First-principles data

* intermetallic MgPdPt(311) slab (space group Cmmm): r2SCAN work function φ 4.57 eV
* intermetallic RbSrPd4(100) slab (space group F-43m): LDA work function φ 2.81 eV